* rhombohedral Ti5Si (R32, No. 155), at 7.5 GPa: PBEsol+DMFT largest screened d-shell local moment in the paramagnetic phase 0.170 μB, max. d-shell μ_inst 1.664 μB, ratio of the quasiparticle effective mass to the band mass 1.188
* orthorhombic TiMnIrPt (Pmmm, No. 47), on the lattice of TiMnCoPt: PBEsol+DMFT largest screened d-shell local moment in the paramagnetic phase 2.498 μB, max. d-shell μ_inst 2.961 μB